Simulation summary

NpMn₂ (Fd3̄m, no. 227) by LDA (remark: doubtful) → unit-cell volume 309.6 Å³, number of atoms in the cell 24, volume per atom 12.90 Å³
CoNi₃B₂ (Fmm2, no. 42) by PBE → volume of the unit cell 209.9 Å³, number of atoms in the cell 24, volume per atom 8.748 Å³
Cu₂GeCl₆ (R3̄, no. 148) by HSE06+D3 → unit cell volume (hexagonal axes, 27 atoms) 598.4 Å³
Ba₂CuO₂IBr (I4mm, no. 107) by MACE-MPA-0 (machine-learned potential) → volume of the conventional unit cell 350.2 Å³, number of atoms in the cell 14, volume per atom 25.01 Å³
CaAg2Ga3 (P6/mmm) by PBEsol → unit cell volume (6 atoms) 112.7 Å³
Ti₆NH (P3̄1c, no. 163) by r2SCAN → cell volume 216.3 Å³, number of atoms in the cell 16
NaCuNb₂O₆ (R3, no. 146) by LDA → cell volume V (hexagonal axes, 30 atoms) 331.3 Å³
Re₂SiGe (P2₁, no. 4) by SevenNet-0 (machine-learned potential) → conventional cell volume 115.7 Å³, number of formula units Z 2, volume per atom 14.46 Å³
Ti2Zn3Si (C2/c) by r2SCAN → volume of the unit cell (Z = 16) 1395 Å³
MnNi₆Hg (P4/mmm, no. 123) by PBEsol → volume of the unit cell (Z = 1) 93.83 Å³, volume per atom 11.73 Å³
Nb2CuAl (Pmmm) by r2SCAN → volume of the unit cell (Z = 1) 62.97 Å³
Ag₂BiSbO₂S₂ (Imma, no. 74) by HSE06+D3 → volume of the unit cell (32 atoms) 542.7 Å³
CuSiO3 (R3c) by r2SCAN → unit cell volume (hexagonal axes, 30 atoms) 252.7 Å³
AgMnF₄ (R3̄, no. 148) by PBE → unit-cell volume (hexagonal axes) 833.8 Å³, number of atoms in the cell 54
Sn₂Pb₂S₃Se (Pmmm, no. 47) by HISS+SOC → volume of the conventional unit cell 207.7 Å³, number of atoms in the cell 8, volume per atom 25.96 Å³
BaMgH4 (Cmcm) by HSE06 → cell volume (Z = 4) 322.6 Å³, volume per atom 13.44 Å³